Computed values

Formula & Symmetry & Case & Theory & Result \\
\hline
LaRhGa4Ge2 & P4/mmm & - & r2SCAN+DMFT at 600 K with a fixed double counting & share of the density of states projected onto magnetic ions at the poorer gap edge in dynamical mean-field theory (0 if there is no gap or a wide band sets it) 0.00 % \\
N1 Ta1 Ti3 & No. 221 & j: 0.0, double counting: fixed, bands: pbesol, kelvin: 600 & PBEsol+DMFT at 600 K with J = 0 eV and a fixed double counting & share of the density of states projected onto magnetic ions at the poorer gap edge in dynamical mean-field theory (0 if there is no gap or a wide band sets it) 0.00 % \\
Fe6 Ge6 Nb1 & No. 191 & - & PBEsol+DMFT at 600 K with a fixed double counting & share of the density of states projected onto magnetic ions at the poorer gap edge in dynamical mean-field theory (0 if there is no gap or a wide band sets it) 0.00 %; DMFT average long-lived local moment per Fe atom 1.21 μ_B \\
Co3 Rh1 & No. 194 & double counting: fixed, bands: r2scan, kelvin: 600 & r2SCAN+DMFT at 600 K with a fixed double counting & share of the density of states projected onto magnetic ions at the poorer gap edge in dynamical mean-field theory (0 if there is no gap or a wide band sets it) 0.00 % \\
As2 Fe1 Ni1 & No. 11 & double counting: fixed, bands: r2scan, kelvin: 600 & r2SCAN+DMFT at 600 K with a fixed double counting & share of the density of states projected onto magnetic ions at the poorer gap edge in dynamical mean-field theory (0 if there is no gap or a wide band sets it) 0.00 % \\
Cu3 Ni1 & No. 166 & - & PBEsol+DMFT at 600 K with a fixed double counting & share of the density of states projected onto magnetic ions at the poorer gap edge in dynamical mean-field theory (0 if there is no gap or a wide band sets it) 0.00 % \\
B3 Mn1 & No. 187 & double counting: fixed, bands: pbesol, kelvin: 600 & PBEsol+DMFT at 600 K with a fixed double counting & share of the density of states projected onto magnetic ions at the poorer gap edge in dynamical mean-field theory (0 if there is no gap or a wide band sets it) 0.00 %; DMFT average long-lived local moment per Mn atom 0.22 μ_B \\
Nb5 O15 Sr4 & No. 12 & - & PBEsol+DMFT at 600 K & share of the density of states projected onto magnetic ions at the poorer gap edge in dynamical mean-field theory (0 if there is no gap or a wide band sets it) 0.00 % \\
C1 Cr2 Hg2 & No. 164 & double counting: fixed, bands: r2scan, kelvin: 600 & r2SCAN+DMFT at 600 K with a fixed double counting & share of the density of states projected onto magnetic ions at the poorer gap edge in dynamical mean-field theory (0 if there is no gap or a wide band sets it) 0.00 % \\
Fe1 Li2 O3 & No. 12 & double counting: following, bands: pbesol, kelvin: 600 & PBEsol+DMFT at 600 K & share of the density of states projected onto magnetic ions at the poorer gap edge in dynamical mean-field theory (0 if there is no gap or a wide band sets it) 30 % \\
Mn3InC & Pm-3m & - & PBEsol+DMFT at 600 K with a fixed double counting & share of the density of states projected onto magnetic ions at the poorer gap edge in dynamical mean-field theory (0 if there is no gap or a wide band sets it) 0.00 %; DMFT average long-lived local moment per Mn atom 2.89 μ_B \\
Fe4 Ge1 Sn1 Ta1 Ti1 & No. 123 & double counting: fixed, bands: pbesol, kelvin: 600 & PBEsol+DMFT at 600 K with a fixed double counting & share of the density of states projected onto magnetic ions at the poorer gap edge in dynamical mean-field theory (0 if there is no gap or a wide band sets it) 0.00 % \\
Cr2AlC MAX phase & - & u: 4.3, j: 0.57, double counting: fixed, bands: pbesol, kelvin: 600 & PBEsol+DMFT at 600 K with U = 4.3 eV, J = 0.57 eV and a fixed double counting & share of the density of states projected onto magnetic ions at the poorer gap edge in dynamical mean-field theory (0 if there is no gap or a wide band sets it) 0.00 % \\
Mg1 Ni2 O4 & No. 141 & double counting: following, bands: r2scan, kelvin: 600 & r2SCAN+DMFT at 600 K & share of the density of states projected onto magnetic ions at the poorer gap edge in dynamical mean-field theory (0 if there is no gap or a wide band sets it) 57 % \\
Ga1 Mn2 N1 Ta3 & No. 227 & double counting: fixed, bands: r2scan, kelvin: 600 & r2SCAN+DMFT at 600 K with a fixed double counting & share of the density of states projected onto magnetic ions at the poorer gap edge in dynamical mean-field theory (0 if there is no gap or a wide band sets it) 0.00 % \\
Al1 Ge3 Ni4 & No. 146 & double counting: fixed, bands: pbesol, kelvin: 600 & PBEsol+DMFT at 600 K with a fixed double counting & share of the density of states projected onto magnetic ions at the poorer gap edge in dynamical mean-field theory (0 if there is no gap or a wide band sets it) 0.00 % \\
H2 Na2 Rh1 & No. 139 & double counting: fixed, bands: r2scan, kelvin: 600 & r2SCAN+DMFT at 600 K with a fixed double counting & share of the density of states projected onto magnetic ions at the poorer gap edge in dynamical mean-field theory (0 if there is no gap or a wide band sets it) 0.00 % \\
Hf5NbC6 & C2/m & - & r2SCAN+DMFT at 600 K with a fixed double counting & share of the density of states projected onto magnetic ions at the poorer gap edge in dynamical mean-field theory (0 if there is no gap or a wide band sets it) 0.00 % \\
C3 Cr2 V2 & No. 12 & - & PBEsol+DMFT at 600 K with a fixed double counting & share of the density of states projected onto magnetic ions at the poorer gap edge in dynamical mean-field theory (0 if there is no gap or a wide band sets it) 0.00 % \\
SrBiMn2O6 & I4mm & - & PBEsol+DMFT at 600 K & share of the density of states projected onto magnetic ions at the poorer gap edge in dynamical mean-field theory (0 if there is no gap or a wide band sets it) 0.00 % \\
Cu2 O5 Sr2 & No. 55 & double counting: following, bands: pbesol, kelvin: 600 & PBEsol+DMFT at 600 K & share of the density of states projected onto magnetic ions at the poorer gap edge in dynamical mean-field theory (0 if there is no gap or a wide band sets it) 0.00 % \\
C5 Fe2 Ga1 Ti5 & No. 123 & double counting: fixed, bands: r2scan, kelvin: 600 & r2SCAN+DMFT at 600 K with a fixed double counting & share of the density of states projected onto magnetic ions at the poorer gap edge in dynamical mean-field theory (0 if there is no gap or a wide band sets it) 0.00 % \\
Nb2Mn4Ga3C3 & Cmcm & double counting: fixed, bands: r2scan, kelvin: 600 & r2SCAN+DMFT at 600 K with a fixed double counting & share of the density of states projected onto magnetic ions at the poorer gap edge in dynamical mean-field theory (0 if there is no gap or a wide band sets it) 0.00 % \\
C4 Nb5 Ti1 & No. 12 & - & r2SCAN+DMFT at 600 K with a fixed double counting & share of the density of states projected onto magnetic ions at the poorer gap edge in dynamical mean-field theory (0 if there is no gap or a wide band sets it) 0.00 % \\